Simulation summary

Experiment gives VO2 (P21/c) a heat capacity of 14.2 cal/(mol K) (298 K). Within r²SCAN+U, monoclinic vanadium oxide (VO₂) (space group #12) is found to have a constant-volume heat capacity (Cv, 50 K) of 3.9 J/(mol K), a constant-volume heat capacity (Cv, 100 K) of 16.8 J/(mol K), a constant-volume heat capacity (Cv, 200 K) of 40.2 J/(mol K), a constant-volume heat capacity (Cv, 298 K) of 53.7 J/(mol K), a constant-volume heat capacity (Cv, 600 K) of 68.1 J/(mol K) and a constant-volume heat capacity (Cv, 1000 K) of 72.3 J/(mol K). monoclinic manganese zirconium selenide (MnZrSe₃) (space group #12) was studied in r²SCAN, where its constant-volume heat capacity (Cv, 50 K) equals 50.5 J/(mol K), its constant-volume heat capacity (Cv, 100 K) equals 91.5 J/(mol K), its constant-volume heat capacity (Cv, 200 K) equals 114.5 J/(mol K), its constant-volume heat capacity (Cv, 298 K) equals 120.0 J/(mol K), its constant-volume heat capacity (Cv, 600 K) equals 123.5 J/(mol K) and its constant-volume heat capacity (Cv, 1000 K) equals 124.5 J/(mol K). Within r²SCAN, tetragonal Rh-Co-Sn compound Rh₂CoSn (space group #139) is found to have a constant-volume heat capacity (Cv, 50 K) of 27.6 J/(mol K), a constant-volume heat capacity (Cv, 100 K) of 65.6 J/(mol K), a constant-volume heat capacity (Cv, 200 K) of 89.2 J/(mol K), a constant-volume heat capacity (Cv, 298 K) of 94.8 J/(mol K), a constant-volume heat capacity (Cv, 600 K) of 98.4 J/(mol K) and a constant-volume heat capacity (Cv, 1000 K) of 99.2 J/(mol K). hexagonal ordered W₀.₅Mo₀.₅Te₁.₅Se₀.₅ (space group #187) was studied in r²SCAN+rVV10, where its constant-volume heat capacity (Cv, 50 K) equals 22.2 J/(mol K), its constant-volume heat capacity (Cv, 100 K) equals 48.3 J/(mol K), its constant-volume heat capacity (Cv, 200 K) equals 66.0 J/(mol K), its constant-volume heat capacity (Cv, 298 K) equals 70.5 J/(mol K), its constant-volume heat capacity (Cv, 600 K) equals 73.8 J/(mol K) and its constant-volume heat capacity (Cv, 1000 K) equals 74.4 J/(mol K).